{"compound": "Mg5Pt6Zn", "space_group": "Cmmm, #65", "method": "r2SCAN", "average QTAIM charge of Mg [e]": 1.63, "average QTAIM charge of Pt [e]": -1.45, "average QTAIM charge of Zn [e]": 0.55}
{"compound": "Fr2SrTa2O7", "space_group": "I4/mmm, #139", "method": "r2SCAN", "average QTAIM charge of Fr [e]": 0.86, "average QTAIM charge of Sr [e]": 1.65, "average QTAIM charge of Ta [e]": 3.00, "average QTAIM charge of O [e]": -1.34}
{"compound": "SrCo4Al8", "space_group": "I4/mmm", "method": "r2SCAN", "average QTAIM charge of Sr [e]": 1.18, "average QTAIM charge of Co [e]": -1.84, "average QTAIM charge of Al [e]": 0.77}
{"compound": "IrPt2Zn3", "space_group": "Cmmm, #65", "method": "r2SCAN", "average QTAIM charge of Ir [e]": -0.67, "average QTAIM charge of Pt [e]": -0.66, "average QTAIM charge of Zn [e]": 0.66}
{"compound": "Rb2SrPuO6", "space_group": "Fm-3m, #225", "method": "r2SCAN", "average QTAIM charge of Rb [e]": 0.87, "average QTAIM charge of Sr [e]": 1.65, "average QTAIM charge of Pu [e]": 2.82, "average QTAIM charge of O [e]": -1.03}
{"compound": "Ga3ZrI7", "space_group": "Cm, #8", "method": "r2SCAN+rVV10", "average QTAIM charge of Ga [e]": 0.59, "average QTAIM charge of Zr [e]": 1.99, "average QTAIM charge of I [e]": -0.54}
{"compound": "RbAuBr3", "space_group": "C2/m", "method": "r2SCAN+rVV10", "average QTAIM charge of Rb [e]": 0.87, "average QTAIM charge of Au [e]": 0.38, "average QTAIM charge of Br [e]": -0.42}
{"compound": "LaNi2As2", "space_group": "I4/mmm", "method": "r2SCAN", "average QTAIM charge of La [e]": 1.55, "average QTAIM charge of Ni [e]": -0.07, "average QTAIM charge of As [e]": -0.71}
{"compound": "Na3CeY2O6", "space_group": "C2/m, #12", "method": "r2SCAN+U", "average QTAIM charge of Na [e]": 0.86, "average QTAIM charge of Ce [e]": 2.00, "average QTAIM charge of Y [e]": 2.15, "average QTAIM charge of O [e]": -1.48}
{"compound": "ZrCo2Ga5", "space_group": "I4/mmm, #139", "method": "r2SCAN", "average QTAIM charge of Zr [e]": 1.31, "average QTAIM charge of Co [e]": -0.38, "average QTAIM charge of Ga [e]": -0.11}
{"compound": "CaPt4Ga6", "space_group": "P-6m2, #187", "method": "r2SCAN", "average QTAIM charge of Ca [e]": 1.45, "average QTAIM charge of Pt [e]": -1.27, "average QTAIM charge of Ga [e]": 0.61}
{"compound": "Y3ScFe8", "space_group": "R3m, #160", "method": "r2SCAN", "average QTAIM charge of Y [e]": 1.39, "average QTAIM charge of Sc [e]": 1.40, "average QTAIM charge of Fe [e]": -0.70}
{"compound": "CsCu2TcI8", "space_group": "C2/m", "method": "r2SCAN+U+rVV10", "average QTAIM charge of Cs [e]": 0.85, "average QTAIM charge of Cu [e]": 0.39, "average QTAIM charge of Tc [e]": 0.98, "average QTAIM charge of I [e]": -0.32}
{"compound": "Na2Sc2ThTe6", "space_group": "C2/m, #12", "method": "r2SCAN+rVV10", "average QTAIM charge of Na [e]": 0.85, "average QTAIM charge of Sc [e]": 1.71, "average QTAIM charge of Th [e]": 2.05, "average QTAIM charge of Te [e]": -1.20}
{"compound": "La5Ni2Al3", "space_group": "Cmcm", "method": "r2SCAN", "average QTAIM charge of La [e]": 0.94, "average QTAIM charge of Ni [e]": -1.83, "average QTAIM charge of Al [e]": -0.35}
{"compound": "ZrTiAs2", "space_group": "P-6m2, #187", "method": "r2SCAN", "average QTAIM charge of Zr [e]": 1.64, "average QTAIM charge of Ti [e]": 1.45, "average QTAIM charge of As [e]": -1.54}